First-principles data

Within DFT-r2SCAN, the (100) surface of Ba2NiOsO6 [Fm-3m] (ending in Ba2O2 over NiOsO4 and, on the other side, ending in NiOsO4 over Ba2O2) is found to have a mean surface energy of 1.21 J/m² and a mean tensile surface stress averaged over directions of 2.3 N/m.